Computed values

Calculations on GeSi2Se6 (space group C2/c) with r2SCAN+rVV10 yield a unit cell volume (Z = 4) of 935.3 Å³.
Calculations on altaite (lead telluride) with MACE-MPA-0 (machine-learned potential) yield a unit cell volume (Z = 4) of 283.0 Å³ and a volume per atom of 35.37 Å³.
With r²SCAN, we obtain for orthorhombic LaZr2N4 (space group Pnma, #62) a unit cell volume of 383.3 Å³ and a number of atoms in the cell of 28.
Calculations on SC16 GaAs (space group Pa-3) with GGA-PBEsol yield a unit cell volume of 332.4 Å³, a number of atoms in the cell of 16 and a volume per atom of 20.78 Å³.
Calculations on triclinic InGaTeS5 (space group P1, #1) with TM yield a unit cell volume of 204.4 Å³, a number of atoms in the cell of 8 and a volume per atom of 25.55 Å³.
With r2SCAN+U, we obtain for orthorhombic MnGaF3 (space group Cmcm, #63) a unit cell volume of 306.4 Å³ and a number of atoms in the cell of 20.
With GGA-PBEsol, we obtain for orthorhombic BaZn2AlSn (space group Fmm2, #42) a unit cell volume of 465.6 Å³ and a number of atoms in the cell of 20.
Calculations on monoclinic Zr3Au2Ga4 (space group C2/m, #12) with r²SCAN yield a unit cell volume of 325.1 Å³ and a number of atoms in the cell of 18.
Calculations on ThNCl (space group P4/nmm) with r2SCAN+rVV10 yield a unit cell volume of 115.4 Å³ and a number of atoms in the cell of 6.
With r²SCAN, we obtain for Cu2HfS3 (space group P21/m) a unit cell volume (Z = 2) of 228.5 Å³ and a volume per atom of 19.04 Å³.
With HSE, we obtain for triclinic B5P2AsSb2 (space group P1, #1) a unit cell volume of 142.1 Å³ and a number of formula units Z of 1.
Calculations on tetragonal Ba3CaS4 (space group P4/mmm, #123) with r²SCAN yield a unit cell volume of 247.8 Å³ and a number of formula units Z of 1.
Calculations on Al3GaPAs3 (space group Pm) with GGA-PBEsol yield a unit cell volume of 355.5 Å³ and a number of atoms in the cell of 16.
With HSE, we obtain for hexagonal Ti5In (space group P-62m, #189) a unit cell volume of 106.3 Å³ and a number of atoms in the cell of 6.
Calculations on orthorhombic FeCoPtNi (space group Pmmm, #47) with GGA-PBE yield a unit cell volume of 49.79 Å³ and a number of atoms in the cell of 4.
With MACE-MPA-0 (machine-learned potential), we obtain for monoclinic Ga4Al2P3Sb2As (space group Cm, #8) a unit cell volume of 578.5 Å³, a number of formula units Z of 2 and a volume per atom of 24.11 Å³.
With r2SCAN+U, we obtain for monoclinic Fe2Ti2O7 (space group C2/m, #12) a unit cell volume (22 atoms) of 270.4 Å³ and a volume per atom of 12.29 Å³.
Calculations on orthorhombic Fe3CoPt4Ni4 (space group Pmm2, #25) with EAM (force field) yield a unit cell volume of 144.3 Å³, a number of formula units Z of 1 and a volume per atom of 12.03 Å³.
Calculations on monoclinic CuAg2C3N3S3 (space group Cm, #8) with HSE12s yield a unit cell volume of 520.0 Å³, a number of formula units Z of 2 and a volume per atom of 21.67 Å³.
Calculations on trigonal HfSSe (space group P3m1, #156) with PBE+D3(BJ) yield a unit cell volume (Z = 1) of 68.91 Å³ and a volume per atom of 22.97 Å³.
With HSE, we obtain for cubic Au3TaS4 (space group P-43m, #215) a unit cell volume (8 atoms) of 212.0 Å³.
Calculations on tetragonal LaSnC (space group P4/nmm, #129) with GGA-PBEsol yield a unit cell volume (Z = 2) of 138.2 Å³ and a volume per atom of 23.03 Å³.
Calculations on rhombohedral Hf6Zn7 (space group R-3m, #166) with MACE-MPA-0 (machine-learned potential) yield a unit cell volume (hexagonal axes, 39 atoms) of 685.4 Å³ and a volume per atom of 17.57 Å³.
With r²SCAN, we obtain for trigonal Mg4S2SeTe (space group P3m1, #156) a unit cell volume (16 atoms) of 415.7 Å³.